BiAlSe2 (space group C2/c)
functional: r2SCAN+rVV10
formation energy: -0.68 eV/atom

OsGaIn (space group I4mm)
functional: RPA@r2SCAN
formation energy: 0.08 eV/atom

Ca2RhIrSn4 (space group Amm2)
functional: DFT (r2SCAN)
formation energy: -0.66 eV/atom

Mn2Fe2Pd3 (space group Imm2)
functional: DFT (r2SCAN)
remark: doubtful: it relaxed to a cell whose proportions differ from the given one's by over 8%
formation energy: -0.12 eV/atom

CaSnSeS (space group Pmm2)
functional: r2SCAN+rVV10
formation energy: -1.40 eV/atom

Na3Cr3GeSe8 (space group R-3m)
functional: DFT (r2SCAN)
formation energy: -0.93 eV/atom

Hf3GaN (space group Cmcm)
functional: DFT (r2SCAN)
formation energy: -1.13 eV/atom

monazite-type CeVO4 (space group P21/c)
functional: r2SCAN+U
formation energy: -3.15 eV/atom

Mg5ScPd3Zn3 (space group Imm2)
functional: PET-OMat-S (machine-learned potential)
formation energy: -0.45 eV/atom

NpRu2Ge2 (space group I4/mmm)
functional: DFT (r2SCAN)
formation energy: -0.51 eV/atom

ordered Ca2SnTe0.5Se2.5 (space group C2/m)
functional: MACE-MPA-0 (machine-learned potential)
formation energy: -1.41 eV/atom

Zn3Te2S (space group Cmc21)
functional: r2SCANh
formation energy: -0.72 eV/atom

LaBi2F11 (space group Ibam)
functional: DFT (r2SCAN)
formation energy: -2.81 eV/atom

MoPt (space group Pmma)
functional: vdW-DF2
formation energy: -0.27 eV/atom

Bi4As2Se3S (space group Cm)
functional: PET-OMAD-S (machine-learned potential)
formation energy: -0.24 eV/atom

YSi3 (space group Pm-3m)
functional: DFT (r2SCAN)
formation energy: -0.12 eV/atom